Q: What does r2SCAN+rVV10 give for CaAuBi2 in I4/mmm?
A: The Vzz(Ca) is -0.15 ×10²¹ V/m², the Ca quadrupolar asymmetry parameter ηQ is 0.00, the absolute value of the nuclear quadrupole coupling constant of calcium is 0.149 MHz and the highest Ca NQR frequency is 0.032 MHz.

Task: estimate the r2SCAN result for Li2B2S5 in Cmcm.
Answer: distance to the convex hull 7 meV/atom, cohesive energy 4.19 eV/atom and volumetric mass density 1.82 g/cm³

Q: What does r2SCAN give for scheelite-type silver pertechnetate in I4₁/a?
A: The static k value is 9.

Q: What does r2SCAN give for cobalt monoboride in Pnma (shear strain of +1.5% between the [001] and [010] directions)?
A: The ⟨dNN⟩ is 1.945 Å, the minimum first-shell coordination distance d_min of B is 1.826 Å and the longest B–X distance (X = first-shell neighbor) is 2.129 Å.

Q: What does r2SCAN+rVV10 give for tetragonal pentatungsten trisilicide (100)/hexagonal aluminum nitride (10-10) (remark: this method failed a lab check: work of separation)?
A: The interfacial work of separation is 1.90 J/m^2.

Q: What does r2SCAN+rVV10 give for amorphous 75SiO₂–16.2La₂O₃–8.8Al₂O₃ (mol%) (remark: a learned potential made the glass)?
A: The isochoric specific heat capacity from harmonic phonons at 500 K is 0.673 kJ/(kg K) and the isochoric specific heat capacity from harmonic phonons at 600 K is 0.710 kJ/(kg K).

Q: What does r2SCAN with spin–orbit coupling give for TlVO2(TeO3) in Pna21?
A: The VB spin splitting is 0.00 meV, the conduction-band spin splitting is 21 meV and the spin-splitting coefficient αCB is 0.14 eV Å.

Task: estimate the r2SCAN+rVV10 result for lanthanum digermanide in P6/mmm.
Answer: net magnetic moment μ 0.0 Bohr magnetons per atom

Q: What does r2SCAN give for Ti₁₃Ni₂ in P-1?
A: The distance between the nearest titanium and nickel atoms is 2.45 Å and the smallest titanium–titanium separation d_min is 2.70 Å.

Task: estimate the r2SCAN+rVV10 result for SiSe in Cmc21.
Answer: volumetric mass density 3.64 g/cm³, signed distance to the hull of all other phases (positive above) 47 meV/atom and cohesive energy 4.09 eV/atom

Q: What does r2SCAN give for Sc₂FeCo₅B₂ in P4/mbm?
A: The worst-axis ρ0λ is 45.1 ×10⁻¹⁶ Ω m² and the charge-current spin polarization Pj is 66 %.

Q: What does r2SCAN shifted to the HSE06 gap give for Rb2CaSnO4 in I-4?
A: The refractive index for 589 nm light polarised normal to the c axis is 1.72 and the index of refraction along c at a wavelength of 589 nm is 1.70.

Task: estimate the r2SCAN result for Pd5Zn3 in Pbam.
Answer: unscreened Drude plasma frequency ħω_p 3.92 eV, lowest unscreened intraband plasma energy over electric-field directions 3.29 eV, localized surface plasmon resonance quality factor −ε1/ε2 at 633 nm 0.48, solar absorptivity of the opaque material 35 %, T_vis of a 10 nm film 25 % and width of the hyperbolic region 0.00 eV

Q: What does r2SCAN+rVV10 give for Ni₂PtS₆ in C2/m?
A: The in-plane electron effective mass is 0.56 m0, the conduction-band density-of-states effective mass is 1.3 m0, the effective density of states in the conduction band at 300 K is 3.6e+19 cm^-3, the E_CB2 − E_CB1 is 0.24 eV, the mh* is 1.2 m0 and the intralayer hole effective mass is 1.6 m0.

Task: estimate the PBE0 result for substitutional Ge on the Si site in β-silicon nitride.
Answer: (0/2-) CTL above the VBM 5.13 eV

Q: What does r2SCAN give for Ca₂Ir₃PdGe₄ in P-4m2?
A: The volume-specific absorption cross-section σ_abs/V of a small sphere in H₂O (400–700 nm) is 26 μm²/μm³ and the volume-specific absorption cross-section σ_abs/V of a small sphere in H₂O (700–1350 nm) is 4.4 μm²/μm³.

Q: What does r2SCAN give for the (10-12) surface of BaTl₂ in P6₃/mmc (Tl-terminated, with Tl and 2 Ba beneath)?
A: The directionally averaged tensile surface stress is 0.4 N/m.

Q: What does r2SCAN give for Rb₂CdO₂ in P2/c?
A: The cell volume per atom is 23 Å³ per atom.

Q: What does r2SCAN give for NaMgGa(SO4)3 in R3c?
A: The valence-band hole effective mass within the ab plane is 1.8 m0 and the hole effective mass along [001] is 8.3 m0.

Task: estimate the r2SCAN result for YCuZnP2 in P3m1 (at 300 K).
Answer: κph ∥ a 7.2 W m-1 K-1, lattice thermal conductivity along the b axis 7.2 W m-1 K-1 and lattice thermal conductivity κl in the c direction 3.0 W m-1 K-1

Q: What does r2SCAN with HSE06 band edges give for substitutional Ge on the B site in beta-tin tetraborate (4b lattice site, (x, y, z) = (0.12, 0.67, 0.45), growth limit where this defect forms most easily) (remark: further charges may be stable)?
A: The formation energy at the VBM for charge state +1 is 0.20 eV, the formation energy at the VBM for charge state 0 is 3.76 eV, the formation energy at the VBM for charge state -1 is 6.34 eV, the formation energy at the VBM for charge state -2 is 10.71 eV and the formation energy at the VBM for charge state -3 is 14.89 eV.

Q: What does HSE06 give for BeCu₂PbTe₄ in I-4?
A: The calculated band gap is 0.0 eV.

Q: What does r2SCAN+rVV10 give for the (110) surface of K₂VMnH₆ in Fm-3m?
A: The γ_surf is 0.9 J/m^2.

Q: What does r2SCAN+rVV10 give for Au2InGaTe4 in I-4?
A: The B/G ratio is 3.07, the longitudinal speed of sound is 3.27 km/s, the transverse wave speed cT is 1.56 km/s, the mean sound speed is 1.75 km/s, the θD is 166 K and the κph,min is 0.36 W m-1 K-1.

Task: estimate the HSE06+D3(BJ) result for Hf₂SnS₄Se₂ in P3m1 (+1.5% biaxial strain parallel to (0001), zero out-of-plane strain).
Answer: calculated Eg^dir 2.179 eV and median optical excitation energy 5.699 eV

Q: What does r2SCAN give for Cu3Au-type Ni₃Mn (lattice parameters set to Ni₃Pd values)?
A: The frequency of the lowest Γ-point optical mode (negative values denote imaginary frequencies) is 195.9 1/cm.

Task: estimate the r2SCAN with HSE06 band edges result for substitutional Fe on the Zn site in Zn₃P₂S₈ in P-4n2 (Wyckoff site 4h, x = 0, y = 0.5, z = 0.02, growth conditions giving the lowest defect formation energy) (remark: further charges may be stable).
Answer: formation energy at the VBM for charge state +1 -0.36 eV, formation energy at the VBM for charge state 0 0.34 eV, formation energy at the VBM for charge state -1 2.80 eV, formation energy at the VBM for charge state -2 6.20 eV, formation energy at the VBM for charge state -3 9.56 eV and formation energy at the VBM for charge state -4 13.38 eV

Q: What does r2SCAN give for the (101) surface of RuSn2 in I4/mcm (ending in Sn over Ru)?
A: The perpendicular relaxation of the outermost tin atoms away from the slab's central plane is -0.06 Å.

Task: estimate the r2SCAN+rVV10 result for NiGa₂Te₄ in P1 (evaluated at temperature T = 300 K).
Answer: grain-interior phonon thermal conductivity parallel to a at 100 nm grain size 1.6 W m-1 K-1, intragrain lattice thermal conductivity along b for a grain size of 100 nm 1.7 W m-1 K-1 and lattice thermal conductivity κL of an individual 100 nm crystallite along the c axis 2.0 W m-1 K-1

Task: estimate the r2SCAN result for La₃Sc₂ in R-3m.
Answer: distance to the convex hull 87 meV/atom, cohesive energy 3.88 eV/atom and volumetric mass density 5.27 g/cm³

Q: What does r2SCAN give for Hf₂NiAs₂ in P6₃/mmc?
A: The spectral position of the reflectivity minimum is 470 nm and the R_min at the reflectivity dip is 43 %.

Task: estimate the r2SCAN result for Ta₃Ru₂Pt in Pmma.
Answer: distance between the nearest tantalum and ruthenium atoms 2.66 Å and distance between the nearest tantalum and platinum atoms 2.70 Å